Computed values

r2SCAN with spin–orbit coupling predicts that conduction-band electrons in Bi2ScAlO6 (P2_1/c) has a thermopower S with 1e+18 carriers/cm³ at 900 K of -781 μV K⁻¹, a thermopower S with 1e+19 carriers/cm³ at 900 K of -583 μV K⁻¹, a thermopower S with 1e+20 carriers/cm³ at 900 K of -386 μV K⁻¹ and a thermopower S with 1e+21 carriers/cm³ at 900 K of -196 μV K⁻¹.
r2SCAN shifted to the HSE06 gap predicts that Li2HgGeO4 (I-42m) has a n(0) of 1.93, an ion-clamped dielectric constant of 3.74, an index of refraction at 589 nm of 2.00, a birefringence Δn at long wavelengths of 0.043, a Δn(589 nm) of 0.046 and a photon energy at which the direct absorption coefficient reaches 1 μm⁻¹ of 3.12 eV.
PBEsol gives Fe6InGe (P4/mmm) a density of states N(E) averaged over approximately EF ± 0.4 eV of 0.695 states/eV per atom, a DOS spin polarization near EF of -52.61 % and a largest atomic spin magnetic moment of 2.399 μ_B.
r2SCAN+rVV10 predicts that Na2BaS2 (P-3m1) has an EFG Vzz (Na) of 0.084 ×10²¹ V/m², a quadrupole asymmetry parameter for sodium of 0.00, a magnitude of e²qQ/h at the Na site of 0.212 MHz, a highest nuclear quadrupole resonance frequency of sodium of 0.106 MHz, an EFG Vzz (Ba) of 0.77 ×10²¹ V/m² and a quadrupole asymmetry parameter for barium of 0.00.
r2SCAN with HSE06 band edges predicts that O on As's site in Be2Ge2As3P (C2) (site 4c at 0.25 0.24 0.22, in the growth that favours it most) has an E_f(q = +1, EF = E_VBM) of 3.82 eV, an E_f(q = 0, EF = E_VBM) of 3.80 eV, an E_f(q = -1, EF = E_VBM) of 4.39 eV, an E_f(q = -2, EF = E_VBM) of 5.53 eV and an E_f(q = -3, EF = E_VBM) of 7.00 eV.
r2SCAN predicts that WIr2Pt (Ama2) has an unscreened Drude plasma energy of 3.34 eV, a minimum Drude plasma frequency over polarization directions of 2.87 eV, a percentage of solar radiation absorbed by an opaque slab of 39 %, a visible transmittance T_vis at a film thickness of 10 nm of 12 %, a spectral width of the hyperbolic regime of 0.00 eV and an average interband contribution to Im(ε) in the 800–2500 nm range of 50.
LDA predicts that Mg2Cu3PtZn6 (Imm2) has a density of states N(E) averaged over approximately EF ± 0.4 eV of 0.331 states/eV per atom.
evGW0@r2SCAN gives PNO (Cc) a theoretical energy band gap of 8.0 eV.
r2SCAN+rVV10 gives AgIrCl6 (C2) a quadrupole asymmetry parameter for silver of 0.50.
r2SCAN+U shifted to the HSE06 gap gives ZnScMo3O8 (Cc) a theoretical energy difference ΔE (absorption onset minus band gap) of 0.10 eV, a photon energy at which the direct absorption coefficient reaches 10 μm⁻¹ of 3.73 eV, an optical absorption coefficient for vertical transitions at a wavelength of 589 nm of 4.4 per μm and an ideal solar cell efficiency η (thickness L = 0.5 μm, direct absorption) of 25.2 %.
r2SCAN gives K4Zr5O12 (P-3m1) a density of states effective mass for electrons of 1.6 m_e, a Nc at 300 K of 4.9e+19 cm^-3, an energy of the next conduction band above the lowest one of 0.52 eV, an effective mass of holes of 2.3 m_e, a mdh* of 2.7 m_e and an effective DOS Nv (T = 300 K) of 1.1e+20 cm^-3.
r2SCAN+U gives Ba2CeSbO6 (C2/m) a Ba 5p PDOS per atom integrated over occupied states of 5.9, a mean energy of the filled barium 5p states measured from the valence band edge of -13.77 eV, a Ce 5d PDOS per atom integrated over occupied states of 1.3, a mean energy of the filled cerium 5d states measured from the valence band edge of -5.16 eV, a Ce 4f PDOS per atom integrated over occupied states of 1.3 and a mean energy of the filled cerium 4f states measured from the valence band edge of -0.55 eV.
r2SCAN gives Fe3Ni4Pt4 (Immm) a μ_0M_s of 1.15 T and a spin polarisation P(EF) of -61 %.
r2SCAN gives Mg2Rh3Ga (Cmmm) a Rh 4d PDOS per atom integrated over occupied states of 8.7, a mean energy of the filled rhodium 4d states measured from the Fermi level of -2.03 eV, a Ga 4s PDOS per atom integrated over occupied states of 1.1, a mean energy of the filled gallium 4s states measured from the Fermi level of -7.00 eV, a Ga 4p PDOS per atom integrated over occupied states of 2.3 and a mean energy of the filled gallium 4p states measured from the Fermi level of -3.46 eV.
HSE06 predicts that V_O in BaSi4O9 (P321) (6g (0.11, 0.79, 0.33)) has a transition level (+2/0) above Ev of 3.58 eV, a transition level (+2/0) below Ec of 2.88 eV, an acceptor level (0/−1) above Ev of 6.01 eV, an acceptor level (0/−1) below Ec of 0.45 eV, a double acceptor level (−1/−2) above Ev of 6.22 eV and a double acceptor level (−1/−2) below Ec of 0.23 eV.
r2SCAN+rVV10, with independent particles predicts that Sc3Se3S (I4132) has an imaginary refractive index k of the film at 193 nm of 1.69 and a film n at 193 nm of 1.85.
HSE06 predicts that BaY2MgO5 (Immm) has a theoretical minimum direct band gap of 4.48 eV and a theoretical energy gap including spin-orbit interaction of 4.48 eV.
r2SCAN predicts that Ca5Zn6 (Cmmm) (remark: metallic, and in good metals electrons carry most of the heat) has a B/G ratio of 2.45, a longitudinal acoustic velocity of 3.96 km s⁻¹, a transverse acoustic velocity of 2.03 km s⁻¹, a mean sound velocity vm of 2.28 km s⁻¹, a Debye temperature θD of 232 K and a minimum lattice contribution to the thermal conductivity of 0.52 W/(m K).
r2SCAN+rVV10 predicts that a neutral Te vacancy in Bi2MnTe4 (R-3m) (site 6c at 0 0 0.13, Te-rich) has an energy of formation of 1.8 eV.
r2SCAN predicts that interfacial In occupying the Ga site at the Pd(001)/GaAs(001) contact (impurity sheet density 1.56×10¹⁴ cm⁻²) (remark: an idealized interface; this method failed its lab check on Si and Ge) has a Schottky barrier height for electrons of 0.59 eV and a hole barrier height of 0.37 eV.
r2SCAN predicts that Ra3HgGe2O8 (P-3m1) has an average QTAIM atomic volume of Ra of 27.2 Å^3, an average QTAIM atomic volume of Hg of 17.0 Å^3, an average QTAIM atomic volume of Ge of 7.9 Å^3 and an average QTAIM atomic volume of O of 15.5 Å^3.
r2SCAN predicts that Ti2Fe2Ir2InGa (P-4m2) has a reflectance trough wavelength of 530 nm and a reflectivity at the bottom of the spectral dip of 46 %.
r2SCAN gives MgZnO2 (R-3m) (for T = 300 K) a lattice thermal conductivity along the a axis of 12 W/(m K), a b-axis lattice thermal conductivity of 12 W/(m K) and a κph ∥ c of 9.7 W/(m K).
r2SCAN predicts that CaAgGaF6 (P-31c) has a density of states effective mass for electrons of 0.55 m_e, a Nc at 300 K of 1e+19 cm^-3, an energy of the next conduction band above the lowest one of 1.57 eV, an effective mass of holes of 7.9 m_e, a mdh* of 21 m_e and an effective DOS Nv (T = 300 K) of 2.5e+21 cm^-3.